With r²SCAN+rVV10, we obtain for CuAu₂GeTe₄ [I-4, #82] an electrons per atom (filled shells, Cu 3d) of 9.8, a band centre from the Fermi level (filled shells, Cu 3d) of -2.67 eV, an electrons per atom (filled shells, Au 5d) of 9.7, a band centre from the Fermi level (filled shells, Au 5d) of -4.15 eV, an electrons per atom (filled shells, Ge 4s) of 1.5 and a band centre from the Fermi level (filled shells, Ge 4s) of -9.31 eV.